Computed values

formula  symmetry  functional  result
InGa2Al3N6  Cm  PBE  volume of the unit cell 283.8 Å³; number of atoms in the cell 24; volume per atom 11.83 Å³
tetragonal zirconium(IV) silicate  P4/nbm  PBEsol  volume of the unit cell 116.0 Å³; number of atoms in the cell 12
GaVO3  P-1  r2SCAN+U  volume of the unit cell (Z = 2) 108.7 Å³
monoclinic CdHg6SeTeS5  Cm  Stillinger-Weber (force field)  volume of the unit cell 743.3 Å³; number of atoms in the cell 28; volume per atom 26.55 Å³
monoclinic Co5Ge  P2/m  r2SCAN+rVV10  volume of the unit cell 67.10 Å³; number of atoms in the cell 6
quartz-type gallium(III) arsenate  -  MACE-MPA-0 (machine-learned potential)  volume of the unit cell 272.6 Å³; number of atoms in the cell 18
tetragonal Cu2HgSiS4  I-42m  PBEsol  volume of the unit cell (16 atoms) 300.1 Å³
tetragonal Ti2TaTe2  I4/mmm  PBE  volume of the unit cell (Z = 2) 229.4 Å³
cubic Co2Zn3  P4132  r2SCAN  volume of the unit cell (Z = 4) 248.4 Å³
orthorhombic CuBiS2  Amm2  PBEsol  volume of the unit cell 156.5 Å³; number of formula units Z 2
cubic Au2HfAl  Fm-3m  PBEsol  volume of the unit cell (Z = 4) 279.8 Å³
monoclinic Pt5Ge  C2/m  BEEF-vdW  volume of the unit cell (12 atoms) 191.7 Å³; volume per atom 15.98 Å³
rhombohedral Cu3Al2Te6  R3  r2SCAN  volume of the unit cell (hexagonal axes) 930.2 Å³; number of atoms in the cell 33
hcp elemental magnesium  -  PBEsol  volume of the unit cell 44.94 Å³; number of atoms in the cell 2
cubic TiNb2Mo  F-43m  r2SCAN  volume of the unit cell (16 atoms) 270.6 Å³; volume per atom 16.91 Å³
orthorhombic Sr3Pd6Sb5  Pmmn  r2SCAN  volume of the unit cell 647.4 Å³; number of formula units Z 2; volume per atom 23.12 Å³
orthorhombic zinc monouranate  Cmmm  r2SCAN  volume of the unit cell (Z = 2) 150.1 Å³; volume per atom 12.51 Å³
tetragonal CrFe2Co  I-4m2  MACE-MPA-0 (machine-learned potential)  volume of the unit cell 87.49 Å³; number of atoms in the cell 8
sphalerite-type cadmium(II) telluride  -  SevenNet-0 (machine-learned potential)  volume of the unit cell (8 atoms) 291.4 Å³
orthorhombic W3Ge2Si4  Fmm2  PBEsol  volume of the unit cell 501.1 Å³; number of atoms in the cell 36; volume per atom 13.92 Å³
triclinic GdAg8Ga7O8S8  P1  r2SCAN  volume of the unit cell (32 atoms) 590.1 Å³
cubic Ca2TiReO6  Fm-3m  PBEsol  volume of the unit cell 466.8 Å³; number of atoms in the cell 40
PbTiO3  Amm2  r2SCAN  volume of the unit cell 125.7 Å³; number of atoms in the cell 10
perovskite-type LuRh3B  -  r2SCAN  volume of the unit cell (Z = 1) 71.05 Å³; volume per atom 14.21 Å³
tetragonal YZrN2  P4/mmm  PBEsol  volume of the unit cell (Z = 1) 51.51 Å³
triclinic PtCu5Ni  P1  r2SCAN  volume of the unit cell 83.39 Å³; number of atoms in the cell 7
monoclinic CH3BCl5NSi  P21/m  rVV10  volume of the unit cell 422.2 Å³; number of formula units Z 2
rhombohedral Mg3Cu3Ge  R-3m  PET-MAD-S 1.6 (machine-learned potential)  volume of the unit cell (hexagonal axes, Z = 3) 342.1 Å³
monoclinic Bi4V2O11  P2/c  r2SCAN  volume of the unit cell (34 atoms) 490.6 Å³
monoclinic La4GeN3  P21/m  r2SCAN  volume of the unit cell (32 atoms) 667.8 Å³; volume per atom 20.87 Å³
Ga2Hf2O7  C2/m  SevenNet-l3i5 (machine-learned potential)  volume of the unit cell 280.3 Å³; number of atoms in the cell 22; volume per atom 12.74 Å³
hexagonal BaMgGa4  P6/mmm  r2SCAN  volume of the unit cell 137.3 Å³; number of atoms in the cell 6; volume per atom 22.88 Å³